Within r²SCAN+SOC, rhombohedral InSiTe in #166 (remark: The undoped crystal's own electrons and holes change the coefficient by 10 μV/K or more up to 10¹⁸ per cm³ at 600 K and up to 10¹⁹ at 900 K, and the second set's often at heavier doping and lower temperature too. Those values, of which some even have their sign reversed, hang on the gap, and on giving electrons and holes the same relaxation time. r2SCAN usually makes a gap too narrow. HSE06 gives these bands a gap of 0.78 eV) is found to have an intrinsic Seebeck coefficient at 300 K of -244 μV/K, an intrinsic Seebeck coefficient at 600 K of -147 μV/K and an intrinsic Seebeck coefficient at 900 K of -115 μV/K.
PbPdF4 in I4/mcm was studied in r²SCAN+SOC (remark: The undoped crystal's own electrons and holes change the coefficient by 10 μV/K or more up to 10¹⁹ per cm³ at 900 K, and the second set's often at heavier doping and lower temperature too. Those values, of which some even have their sign reversed, hang on the gap, and on giving electrons and holes the same relaxation time. r2SCAN usually makes a gap too narrow. HSE06 gives these bands a gap of 2.87 eV; The holes are so heavy that they may hop rather than move in bands, which the calculation assumes), where its intrinsic Seebeck coefficient at 900 K equals -703 μV/K.
orthorhombic NiNbTe5 in #63 was studied in HSE06+SOC, where its intrinsic Seebeck coefficient along the c axis at 300 K equals -8 μV/K, its intrinsic Seebeck coefficient along the c axis at 600 K equals -16 μV/K and its intrinsic Seebeck coefficient along the c axis at 900 K equals -26 μV/K.
rhombohedral BiRbS2 in #166 was studied in r²SCAN+SOC (remark: The undoped crystal's own electrons and holes change the coefficient by 10 μV/K or more up to 10¹⁸ per cm³ at 900 K, and the second set's often at heavier doping and lower temperature too. Those values hang on the gap, and on giving electrons and holes the same relaxation time. r2SCAN usually makes a gap too narrow. HSE06 gives these bands a gap of 1.49 eV), where its intrinsic Seebeck coefficient at 900 K equals -395 μV/K.
Within r²SCAN+SOC, orthorhombic MgCu2SiSe4 in #31 is found to have an intrinsic Seebeck coefficient at 900 K of -561 μV/K.
Within r²SCAN+SOC, Cu2ZnO4 in I41/amd (remark: The undoped crystal's own electrons and holes change the coefficient by 10 μV/K or more up to 10¹⁹ per cm³ at 600 K and up to 10²⁰ at 900 K, and the second set's often at heavier doping and lower temperature too. Those values, of which some even have their sign reversed, hang on the gap, and on giving electrons and holes the same relaxation time. r2SCAN usually makes a gap too narrow. HSE06 gives these bands a gap of 2.26 eV) is found to have an intrinsic Seebeck coefficient at 300 K of -265 μV/K, an intrinsic Seebeck coefficient at 600 K of -210 μV/K and an intrinsic Seebeck coefficient at 900 K of -184 μV/K.
tetragonal RuTbAsO in #129 was studied in r²SCAN+SOC (remark: The undoped crystal's own electrons and holes change the coefficient by 10 μV/K or more up to 10²¹ per cm³ at 300 K, up to 10²¹ at 600 K and up to 10²¹ at 900 K, and the second set's often at heavier doping and lower temperature too. Those values hang on the overlap, and on giving electrons and holes the same relaxation time. r2SCAN can close a real gap. In the DFT code and without spin-orbit coupling, HSE06 gives these bands no gap), where its Seebeck coefficient along a at zero doping and T = 300 K equals 6 μV/K, its Seebeck coefficient along a at zero doping and T = 600 K equals 9 μV/K, its Seebeck coefficient along a at zero doping and T = 900 K equals 10 μV/K, its intrinsic Seebeck coefficient along the c axis at 300 K equals -15 μV/K, its intrinsic Seebeck coefficient along the c axis at 600 K equals -30 μV/K and its intrinsic Seebeck coefficient along the c axis at 900 K equals -38 μV/K.
Within HSE, hexagonal NiTm2As2 in #194 is found to have an intrinsic Seebeck coefficient at 300 K of -12 μV/K, an intrinsic Seebeck coefficient at 600 K of -22 μV/K and an intrinsic Seebeck coefficient at 900 K of -27 μV/K.
orthorhombic MgBa2As2 in #36 was studied in HSE06+SOC, where its Seebeck coefficient along a at zero doping and T = 900 K equals -356 μV/K, its undoped b-axis Seebeck coefficient at 900 K equals -59 μV/K and its intrinsic Seebeck coefficient along the c axis at 900 K equals -392 μV/K.
tetragonal Rb4OBr2 in #139 was studied in HSE06+SOC, where its Seebeck coefficient along a at zero doping and T = 900 K equals -322 μV/K and its intrinsic Seebeck coefficient along the c axis at 900 K equals -1001 μV/K.
Within HSE06+SOC, Ag6Te2Se in C2/m is found to have an intrinsic Seebeck coefficient at 300 K of -41 μV/K, an intrinsic Seebeck coefficient at 600 K of -66 μV/K and an intrinsic Seebeck coefficient at 900 K of -48 μV/K.
tetragonal Zn4RbP3 in #123 was studied in r²SCAN+SOC (remark: The undoped crystal's own electrons and holes change the coefficient by 10 μV/K or more up to 10¹⁹ per cm³ at 600 K and up to 10²⁰ at 900 K, and the second set's often at heavier doping and lower temperature too. Those values, of which some even have their sign reversed, hang on the gap, and on giving electrons and holes the same relaxation time. r2SCAN usually makes a gap too narrow. HSE06 gives these bands a gap of 0.96 eV), where its Seebeck coefficient along a at zero doping and T = 300 K equals -383 μV/K, its Seebeck coefficient along a at zero doping and T = 600 K equals -205 μV/K, its Seebeck coefficient along a at zero doping and T = 900 K equals -136 μV/K, its intrinsic Seebeck coefficient along the c axis at 300 K equals 602 μV/K, its intrinsic Seebeck coefficient along the c axis at 600 K equals 631 μV/K and its intrinsic Seebeck coefficient along the c axis at 900 K equals 557 μV/K.
orthorhombic SnHgAg2Te2S2 in #42 was studied in r²SCAN+SOC (remark: The undoped crystal's own electrons and holes change the coefficient by 10 μV/K or more up to 10¹⁹ per cm³ at 300 K, up to 10²⁰ at 600 K and up to 10²⁰ at 900 K, and the second set's often at heavier doping and lower temperature too. Those values, of which some even have their sign reversed, hang on the overlap, and on giving electrons and holes the same relaxation time. r2SCAN can close a real gap. HSE06 gives these bands a gap of 0.29 eV), where its intrinsic Seebeck coefficient along the c axis at 300 K equals -85 μV/K, its intrinsic Seebeck coefficient along the c axis at 600 K equals -115 μV/K and its intrinsic Seebeck coefficient along the c axis at 900 K equals -131 μV/K.
rhombohedral MgBi2Se4 in #166 was studied in HSE06+SOC, where its Seebeck coefficient along a at zero doping and T = 300 K equals -485 μV/K, its Seebeck coefficient along a at zero doping and T = 600 K equals -275 μV/K, its Seebeck coefficient along a at zero doping and T = 900 K equals -191 μV/K, its intrinsic Seebeck coefficient along the c axis at 300 K equals 218 μV/K, its intrinsic Seebeck coefficient along the c axis at 600 K equals 173 μV/K and its intrinsic Seebeck coefficient along the c axis at 900 K equals 165 μV/K.
Ca4Te2SeS in P2/m was studied in HSE06+SOC, where its intrinsic Seebeck coefficient at 900 K equals -286 μV/K.
Within r²SCAN+SOC, V2Mo2O11 in R-3m (remark: The undoped crystal's own electrons and holes change the coefficient by 10 μV/K or more up to 10¹⁸ per cm³ at 600 K and up to 10¹⁹ at 900 K, and the second set's often at heavier doping and lower temperature too. Those values, of which some even have their sign reversed, hang on the gap, and on giving electrons and holes the same relaxation time. r2SCAN usually makes a gap too narrow. HSE06 gives these bands a gap of 1.74 eV) is found to have an intrinsic Seebeck coefficient at 600 K of -495 μV/K and an intrinsic Seebeck coefficient at 900 K of -366 μV/K.